Computed values

Sr2BiNbO6 (Amm2) was studied in AM05, where its volume of the conventional unit cell (20 atoms) equals 463.1 Å³. Within PET-OMat-S+D3(BJ) (machine-learned potential), lithium strontium phosphide (LiSrP) (#187) is found to have a volume of the conventional unit cell of 64.41 Å³ and a number of formula units Z of 1. Sr2HfTaO6 (P21/c) was studied in DFT-r2SCAN, where its volume of the conventional unit cell (Z = 2) equals 267.0 Å³. Within DFT-r2SCAN, Pb₂MgGeSe₃S (#25) is found to have a volume of the conventional unit cell of 200.7 Å³ and a number of formula units Z of 1. Within DFT-r2SCAN, Ca₂Te₂O₇ (#227) is found to have a volume of the conventional unit cell of 1200 Å³, a number of formula units Z of 8 and a volume per atom of 13.64 Å³. Within DFT-HSE06, lithium metathiogermanate (#44) is found to have a volume of the conventional unit cell (Z = 2) of 241.7 Å³. Within DFT-r2SCAN, magnesium palladium phosphide (MgPdP) (#216) is found to have a volume of the conventional unit cell of 203.3 Å³, a number of formula units Z of 4 and a volume per atom of 16.94 Å³. intermetallic Hf₄PtRh (#123) was studied in LAK, where its volume of the conventional unit cell equals 117.6 Å³ and its number of formula units Z equals 1. Within r2SCANh, 3R beta-copper(I) thiocyanate (#160) is found to have a volume of the conventional unit cell (hexagonal axes, 12 atoms) of 205.9 Å³. Within rigid-ion Morse (force field), BST50 (#225) is found to have a volume of the conventional unit cell (40 atoms) of 498.5 Å³ and a volume per atom of 12.46 Å³. wurtzite aluminum arsenide (#186) was studied in DFT-PBE, where its volume of the conventional unit cell (4 atoms) equals 94.24 Å³. Within DFT-PBEsol, tantalum phosphide (#109) is found to have a volume of the conventional unit cell (Z = 4) of 123.7 Å³ and a volume per atom of 15.47 Å³. Within WC, potassium sodium zinc fluoride (K₂NaZnF₆) (#87) is found to have a volume of the conventional unit cell (20 atoms) of 290.1 Å³. Within DFT-PBE, zirconium hafnium oxide (ZrHfO₄) (#115) is found to have a volume of the conventional unit cell of 68.31 Å³ and a number of formula units Z of 1. hafnium vanadium iron carbide (Hf₂V₄Fe₃C₃) (#15) was studied in DFT-r2SCAN, where its volume of the conventional unit cell (Z = 4) equals 583.2 Å³. Within rSCAN, copper indium gallium oxide (Cu₂InGaO₄) (#164) is found to have a volume of the conventional unit cell (8 atoms) of 98.43 Å³.